First-principles data

We ran r2SCAN on RbK2CoH6 [Fm-3m] and found that its 1s orbital population per H atom (occupied states) is 1.4 and its centre of gravity of the occupied H 1s states with respect to the top of the valence band is -2.53 eV.
We ran r2SCAN on Ag6GeO4(SO4) [I41/amd] and found that its interband threshold energy E_ib is 1.29 eV, its percentage of solar radiation absorbed by an opaque slab is 82 %, its T_lum (film thickness 10 nm) is 78 %, its width of the photon-energy range with hyperbolic dispersion is 0.00 eV and its mean ε2 over 800–2500 nm (interband only, no Drude term) is 0.50.
When Ta4Co3 [P6/mmm] is calculated with r2SCAN, the unit-cell edge length a is 4.867 Å, the unit-cell edge length c is 4.914 Å, the theoretical density is 14.84 g/cm3 and the average nearest-neighbor distance ⟨d_NN⟩ is 2.543 Å.
When Ag2Ir3O8 [C2/m] is calculated with HSE06, the highest Ir on-site moment magnitude within atom-centered spheres is 0.74 Bohr magnetons and the highest O on-site moment magnitude within atom-centered spheres is 0.28 Bohr magnetons.
When ScMo2N3 [P31] is calculated with r2SCAN, the formation energy is -1.08 eV atom⁻¹.
When Tm2Pd2Pb [P4/mbm] is calculated with r2SCAN, the imaginary dielectric function ε_2 (interband only) at 0.5 eV is 48, the imaginary dielectric function ε_2 (interband only) at 0.75 eV is 44, the imaginary dielectric function ε_2 (interband only) at 1 eV is 42, the imaginary dielectric function ε_2 (interband only) at 1.25 eV is 26, the imaginary dielectric function ε_2 (interband only) at 1.5 eV is 18 and the imaginary dielectric function ε_2 (interband only) at 2 eV is 18.
We ran r2SCAN with HSE06 band edges on a S vacancy in ordered AgAlTe0.5S1.5 [C2] (4c lattice site at (0.25, 0.29, 0.7) in reduced coordinates) and found that its number of unpaired electrons per defect of charge +2 is 0.00, its number of unpaired electrons per defect of charge 0 is 0.00 and its number of unpaired electrons per defect of charge -1 is 1.
We ran r2SCAN on AgGeF6 [P-1] and found that its ω_max is 709 cm-1, its zone-center wavenumber ν_LO of the highest longitudinal mode is 709 cm-1, its average phonon wavenumber is 298 cm-1, its Debye temperature Θ_D based on the mean phonon frequency ⟨ω⟩ is 571 K, its maximum phonon gap width Δω_max is 20 cm-1 and its E_ZPE is 55.4 meV atom⁻¹.
We ran r2SCAN on UO3 [C2/c] and found that its theoretical density is 8.88 g/cm3, its energy relative to the most stable decomposition products is 37 meV atom⁻¹ and its energy of cohesion is 6.70 eV atom⁻¹. Measurements on UO3 (phase not stated) find a density of 7.29 g/cm³ (288 to 298 K).
When Cs2RuO2Cl4 [I4/mmm] is calculated with r2SCAN+rVV10, the directionally averaged hole effective mass (harmonic mean) is 3.120 m_e.
When a Sr vacancy in BaSr2GaO4F [I4/mcm] is calculated with r2SCAN with HSE06 band edges (remark: further charges may be stable), the number of unpaired electrons per defect of charge -1 is 1 and the number of unpaired electrons per defect of charge -2 is 0.00.
We ran PBEsol+DMFT on Ti2PdNi3Al2 [P3m1] (+1% uniaxial strain along [1-100]) and found that its largest long-lived d-shell local moment in the paramagnetic state is 0.140 Bohr magnetons, its maximum instantaneous local moment of a d shell is 1.622 Bohr magnetons and its mass enhancement m*/m is 1.189.